Crystal, Space group, Case, Theory, Remark, Energy of defect formation with the Fermi level at the gap centre [eV]
K2AuP, Cmcm, "vacant Au site, in the growth that favours it most", r2SCAN+rVV10 with HSE06 band edges, -, 0.80
orthorhombic BaZn2As2, -, "vacant Zn site, site 4c at 0.1 0.25 0.05, in the growth that favours it most", r2SCAN with HSE06 band edges, -, 0.22
RuAsP, Pmn21, "vacant Ru site, in the growth that favours it most", r2SCAN with HSE06 band edges, further charges may be stable, 3.02
MgCoBO4, Pnma, "Li replacing Mg, in the growth that favours it most", r2SCAN with HSE06 band edges, -, 1.05
CuNb3O8, P21/c, "interstitial Cu, in the growth that favours it most", r2SCAN with HSE06 band edges, further charges may be stable, 1.70
Sr2MgAs2, Cmc21, "O replacing As, site 4a at 0 0.17 0.73, in the growth that favours it most", r2SCAN+rVV10 with HSE06 band edges, -, 1.47
β-Ge3N4, P63/m, "S on N's site, site 6h at 0.33 0.3 0.25, in equilibrium with the phases into which the crystal would decompose", r2SCAN with HSE06 band edges, further charges may be stable, 2.10
KH, Fm-3m, "K vacancy, in equilibrium with the phases into which the crystal would decompose", r2SCAN with HSE06 band edges, further charges may be stable, 1.99
Ca4SiN4, P21/c, "interstitial Si, in the growth that favours it most", r2SCAN with HSE06 band edges, further charges may be stable, 3.15
calcium stannate, R-3, "Sn antisite on the Ca site, in the growth that favours it most", r2SCAN with HSE06 band edges, further charges may be stable, -0.67
YAlTeO6, P-31c, "N replacing O, in the growth that favours it most", r2SCAN with HSE06 band edges, further charges may be stable, 4.27
2H-tungsten disulfide, -, "Se replacing S, in the growth that favours it most", r2SCAN+rVV10 with HSE06 band edges, -, 0.02
4H-aluminum nitride, P63mc, "interstitial H, in the growth that favours it most", r2SCAN with HSE06 band edges, -, 2.29
Y3Au3Sb4, I-43d, "interstitial Sb, in the growth that favours it most", r2SCAN with HSE06 band edges, further charges may be stable, 2.71
Cu3GaAl2Se6, C2, "Mg replacing Cu, site 4c at 0.17 0.75 0.83, in the growth that favours it most", r2SCAN with HSE06 band edges, -, 0.64
CdAsP, I212121, "S on P's site, in the growth that favours it most", r2SCAN with HSE06 band edges, -, 0.90
defect chalcopyrite zinc gallium telluride, -, "Li replacing Zn, in the growth that favours it most", r2SCAN+rVV10 with HSE06 band edges, -, -0.03
ordered ZnSe0.875S0.125, F-43m, "F replacing S, in the growth that favours it most", r2SCAN with HSE06 band edges, -, 0.99
Cu2In2TeS3, C2, "S vacancy, site 4c at 0.25 0.73 0.73, in the growth that favours it most", r2SCAN with HSE06 band edges, -, 1.01
HgBeTe2, I-42d, "interstitial Be, in the growth that favours it most", r2SCAN+rVV10 with HSE06 band edges, further charges may be stable, 2.46
Ag2ZnIn2S5, Cm, "Mg replacing In, site 2a at 0.81 0 0.8, in the growth that favours it most", r2SCAN with HSE06 band edges, -, -0.02
ordered Cd0.2Zn0.8Se, R3m, "N replacing Se, site 3a at 0 0 0.64, in the growth that favours it most", r2SCAN with HSE06 band edges, further charges may be stable, 2.01
Cs2Ba3Cu2Sb2S10, C2/m, "Cs vacancy, in the growth that favours it most", r2SCAN+rVV10 with HSE06 band edges, further charges may be stable, 0.13
Cu2HgGeSe2S2, C2, "La replacing Hg, in the growth that favours it most", r2SCAN with HSE06 band edges, -, 1.31